HSE06 gives TaAu4 in I4/m a formation energy of 0.04 eV/atom.
r2SCAN predicts that Ca3Pt2Ga4 in C2/m has a lightness (L*) of 78, an a* value of -1, a b* value of 0.00 and a C* of 1.
r2SCAN predicts that CsLaO2 in P63/mmc has an atomic volume of 21.1 Å³ per atom.
HSE06 predicts that interstitial Na at the SiO2/Si(001) interface, model with a dimer (areal density 1.69 × 10¹⁴ cm⁻²) (remark: energies inside the insulator are largely the cost of charging the slab; an idealized interface; this method failed its lab check) has a ΔE (interstitial in Si bulk minus main interface site) of 2.88 eV and an energy at an interstitial site in the interface with respect to the main interfacial site of 0.00 eV.